Computed values

According to r2SCAN+U, CaCoP4O12 (space group C2/c) has an elastic constant (C46) of -8.1 GPa. According to DFT (r2SCAN), ZnCrSnS4 (zinc chromium tin sulfide) (space group Imma) has an elastic constant (C44) of 39.6 GPa, an elastic constant (C55) of 40.3 GPa and an elastic constant (C66) of 21.5 GPa. At the DFT (r2SCAN) level, Rb2CdCr2O8·2H2O (space group P-1) shows an elastic constant (C24) of -1.1 GPa, an elastic constant (C25) of -0.7 GPa, an elastic constant (C26) of -1.6 GPa, an elastic constant (C34) of 2.6 GPa, an elastic constant (C35) of 0.3 GPa and an elastic constant (C36) of -9.7 GPa. At the r2SCAN+rVV10 level, BiAuCl6 (bismuth gold chloride) (space group P-1) shows an elastic constant (C45) of -0.8 GPa, an elastic constant (C46) of -1.3 GPa and an elastic constant (C56) of -1.3 GPa. According to r2SCAN+rVV10, Ba4BiAsO (space group Cmcm) has an elastic constant (C44) of 13.0 GPa, an elastic constant (C55) of 28.7 GPa and an elastic constant (C66) of 19.1 GPa. According to DFT (r2SCAN), Ta4Nb3W2 intermetallic (space group C2/m) has an elastic constant (C44) of 48.6 GPa, an elastic constant (C55) of 71.0 GPa, an elastic constant (C66) of 47.3 GPa, an elastic constant (C15) of 0.6 GPa, an elastic constant (C25) of -0.2 GPa and an elastic constant (C35) of 0.5 GPa. According to DFT (r2SCAN), La3Ga4 intermetallic (space group Immm) has an elastic constant (C44) of 25.4 GPa, an elastic constant (C55) of 21.4 GPa and an elastic constant (C66) of 53.0 GPa. At the DFT (r2SCAN) level, Tm2Pt intermetallic (space group Pnma) shows an elastic constant (C11) of 111 GPa, an elastic constant (C12) of 58.7 GPa, an elastic constant (C13) of 60.8 GPa, an elastic constant (C22) of 130 GPa, an elastic constant (C23) of 66.9 GPa and an elastic constant (C33) of 130 GPa. According to r2SCAN+rVV10, C3H6N8Na2O4 (space group P-1) has an elastic constant (C44) of 18.1 GPa, an elastic constant (C55) of 8.0 GPa, an elastic constant (C66) of 6.8 GPa, an elastic constant (C14) of 0.3 GPa, an elastic constant (C15) of -2.3 GPa and an elastic constant (C16) of -0.9 GPa. At the r2SCAN+rVV10 level, Zr2TaSe6 (space group C2/m) shows an elastic constant (C11) of 43.6 GPa, an elastic constant (C12) of 17.8 GPa, an elastic constant (C13) of 39.3 GPa, an elastic constant (C22) of 124 GPa, an elastic constant (C23) of 18.7 GPa and an elastic constant (C33) of 62.1 GPa. According to DFT (r2SCAN), K4Nb2Si8O23 (space group P-1) has an elastic constant (C45) of -7.7 GPa, an elastic constant (C46) of -2.0 GPa and an elastic constant (C56) of 1.0 GPa. According to DFT (r2SCAN), Cu8Ga2Si (copper gallium silicide) (space group C2/m) has an elastic constant (C46) of 3.3 GPa. According to DFT (r2SCAN), Y3IrO6 (yttrium iridium oxide) (space group R-3) has an elastic constant (C15) of 3.2 GPa. According to DFT (r2SCAN), Pd2PtAu8 intermetallic (space group C2/m) has an elastic constant (C46) of 2.6 GPa. At the DFT (r2SCAN) level, Zr3Cu2Zn intermetallic (space group Fd-3m) shows an elastic constant (C11) of 156 GPa, an elastic constant (C12) of 99.4 GPa and an elastic constant (C44) of 47.3 GPa. According to DFT (r2SCAN), matlockite-type terbium oxychloride has an elastic constant (C11) of 175 GPa, an elastic constant (C12) of 57.3 GPa, an elastic constant (C13) of 64.9 GPa, an elastic constant (C33) of 85.9 GPa, an elastic constant (C44) of 34.7 GPa and an elastic constant (C66) of 71.2 GPa. At the DFT (r2SCAN) level, TaSb3O8 (space group Pc) shows an elastic constant (C44) of 56.7 GPa, an elastic constant (C55) of 48.9 GPa, an elastic constant (C66) of 111 GPa, an elastic constant (C15) of 0.5 GPa, an elastic constant (C25) of 2.7 GPa and an elastic constant (C35) of 1.1 GPa. At the DFT (r2SCAN) level, Pu3Co intermetallic (space group Cmcm) shows an elastic constant (C44) of 16.2 GPa, an elastic constant (C55) of 25.7 GPa and an elastic constant (C66) of 28.3 GPa. According to DFT (r2SCAN), Pt4Cu5Ge (platinum copper germanide) (space group P-1) has an elastic constant (C45) of 2.4 GPa, an elastic constant (C46) of 13.4 GPa and an elastic constant (C56) of 10.9 GPa. At the DFT (r2SCAN) level, Ag2CuZnF6 (silver copper zinc fluoride) (space group P21/c) shows an elastic constant (C46) of -1.4 GPa. At the r2SCAN+rVV10 level, C2H7GdO8S (space group P-1) shows an elastic constant (C11) of 123 GPa, an elastic constant (C12) of 25.5 GPa, an elastic constant (C13) of 42.7 GPa, an elastic constant (C22) of 107 GPa, an elastic constant (C23) of 28.7 GPa and an elastic constant (C33) of 70.2 GPa. At the DFT (r2SCAN) level, Ta5Nb4Rh2 intermetallic (space group C2/m) shows an elastic constant (C46) of -2.8 GPa. According to r2SCAN+rVV10, AgC5O3NH4S (space group C2) has an elastic constant (C46) of -1.7 GPa. According to DFT (r2SCAN), GaPO3S (space group P1) has an elastic constant (C11) of 60.6 GPa, an elastic constant (C12) of 11.5 GPa, an elastic constant (C13) of 11.0 GPa, an elastic constant (C22) of 66.5 GPa, an elastic constant (C23) of 18.4 GPa and an elastic constant (C33) of 71.9 GPa.